DFT results

When Sr5La2Pd17 [P3m1] is calculated with r2SCAN, the net moment per formula unit is 0.00 μB.

When cubic Ba₂CrTaS₆ [Fm3̄m] is calculated with r2SCAN, the net moment per formula unit is 0.00 μB.

We ran WC on L12 Pt3Fe [Pm-3m] (remark: other calculations of this phase find no net moment) and found that its net moment per formula unit is 4.26 μB.

We ran r2SCAN on cubic Dy₅Ga₃O₁₂ [Ia3̄d] (remark: 4f moments left out) and found that its net moment per formula unit is 0.00 μB.